Calculated properties

| Compound | Space group | Functional | Remark | Result |
|---|---|---|---|---|
| K₂Pt₂In | C2/c, monoclinic | DFT-r2SCAN | - | net magnetic moment per formula unit 0.00 μB |
| BaSi(PO₄)₂ | C2/m, monoclinic | DFT-r2SCAN | - | magnetic moment 0.00 μB per formula unit |
| Li₃Ru₄O₉ | C2/m, monoclinic | DFT-r2SCAN | - | magnetic moment per formula unit 3.00 μB |
| CsNi₂PdS₄ | Cmmm, orthorhombic | DFT-PBE | - | total spin moment 1.00 μB/formula unit |
| Ag₂HgSe₂ | C2/m, monoclinic | r2SCAN+rVV10 | - | total spin moment 0.00 μB/formula unit |
| CaNiO₃ | Pm-3m, cubic | r2SCAN+rVV10 | doubtful | magnetic moment 0.05 μB/formula unit |
| TiTaFe₄SnGe | P4/mmm, tetragonal | DFT-r2SCAN | - | net moment per formula unit 0.00 μB |
| lanthanum triiodide | Cmcm, orthorhombic | r2SCAN+rVV10 | - | total spin moment 0.00 μB/formula unit |
| RuP4 | P21/c | DFT-r2SCAN | - | magnetic moment 0.00 μB per formula unit |
| K₁₄Cd₉Tl₂₁ | P-62m, hexagonal | DFT-r2SCAN | - | magnetic moment per formula unit 0.00 μB |
| Lu₃SbO₇ | Cmcm, orthorhombic | r2SCANh | - | magnetic moment 0.00 μB/formula unit |
| CsPu₂F₈ | C2/m, monoclinic | r2SCAN+U | - | total spin moment per formula unit 9.00 μB |
| half-Heusler ErNiSb | - | HSE12 | other calculations of this phase find no net moment | magnetic moment per formula unit 3.0 μB |
| Rb₂OsF₆ | P-3m1, trigonal | r2SCAN+rVV10 | - | net magnetic moment 0.00 μB/formula unit |
| MgAg₂MoSe₄ | I-4, tetragonal | DFT-HSE06 | not the ground state | net magnetic moment per formula unit 2.0 μB |
| Ni3Rh | Pm-3m | DFT-PBEsol | - | total spin moment 2.54 μB per formula unit |
| Nb₂SiTe₄ | P-1, triclinic | r2SCAN+D4 | - | magnetic moment per formula unit 0.00 μB |
| Lu₃SbS₆ | C2/c, monoclinic | r2SCAN+rVV10 | - | net moment 0.00 μB/formula unit |
| MgMnZn2 | Fm-3m | DFT-r2SCAN | - | net magnetic moment per formula unit 3.77 μB |
| MnFe₃Pb₄ | R3, rhombohedral | DFT-r2SCAN | another spin order may be lower | total magnetic moment per formula unit 11.59 μB |
| Fe₅Co₄Pt | P4/mmm, tetragonal | optB88-vdW | another spin order may be lower | magnetic moment per formula unit 20.72 μB |
| Ac₄Si₂AsO₈Br | P2₁/m, monoclinic | r2SCAN+rVV10 | - | total magnetic moment 0.00 μB/formula unit |
| Gd₂AsO₂ | Cmce, orthorhombic | DFT-r2SCAN | - | magnetic moment 0.00 μB/formula unit |
| CaLuAlO₄ | Aem2, orthorhombic | DFT-r2SCAN | - | magnetic moment 0.00 μB/formula unit |